Simulation summary

crystal & symmetry & functional & result \\
\hline
Cs2AlTe3O12 & R-3m & HSE06 & theoretical minimum vertical gap between the valence and conduction bands 0.52 eV \\
Sr2LaNpO6 & P21/c & HSE06 & theoretical minimum vertical gap between the valence and conduction bands 3.24 eV \\
Cs3CeBi2Se6 & C2/m & r²SCAN+rVV10 & theoretical minimum vertical gap between the valence and conduction bands 0.91 eV; theoretical band gap with SOC 0.35 eV \\
F3NSr3 & Pm-3m & HSE06 & theoretical minimum vertical gap between the valence and conduction bands 2.26 eV; theoretical band gap with SOC 2.23 eV \\